Simulation summary

| Compound | Symmetry | Functional | Volume of the conventional unit cell (12 atoms) [Å³] |
|---|---|---|---|
| UCuO4 | P21/c | MACE-MPA-0 (machine-learned potential) | 160.8 |